DFT results

NpTaO₄ in P2/c by r2SCAN -> magnetic moment 0.00 μB per formula unit
Cs₂Sn₂O₃ in Pnma by r2SCAN -> magnetic moment 0.00 μB per formula unit
Zn₃Ga₂Cr₁₂Se₂₄ in I4̄m2 by r2SCAN -> magnetic moment 36.00 μB per formula unit
alpha-MnSe by HSE06 (remark: not the ground state) -> magnetic moment 5.0 μB per formula unit
Rh₂CuGa₄ in R3m by r2SCAN -> magnetic moment 0.00 μB per formula unit
UAs in Fm-3m by LDA (remark: another spin order may be lower) -> magnetic moment 1.83 μB per formula unit
MnGeSe₄ in P2/m by r²SCAN+rVV10 (remark: other calculations of this phase find no net moment) -> magnetic moment 2.76 μB per formula unit
Tm(OH)₃ in Cc by optB86b-vdW (remark: 4f moments left out) -> magnetic moment 0.00 μB per formula unit